Q: What does DFT-r2SCAN give for FeHf₃Mn₂ in #123?
A: The manganese electric field gradient (V_zz) is -0.49 ×10²¹ V/m², the η_Q(Mn) is 0.00, the absolute value of the nuclear quadrupole coupling constant of manganese is 3.93 MHz, the highest nuclear quadrupole resonance frequency of manganese is 1.18 MHz, the iron electric field gradient (V_zz) is -0.12 ×10²¹ V/m² and the η_Q(Fe) is 0.00.